Calculated properties

BiInS2 in R-3m
functional: r2SCAN+rVV10
arithmetic mean of the phonon frequencies: 114 1/cm
Debye temperature from the mean lattice vibrational frequency: 219 K
largest gap in the phonon spectrum: 0 1/cm
zero-point energy (ZPE): 21.3 meV atom⁻¹
specific heat at constant volume at 298 K: 0.249 J/(g K)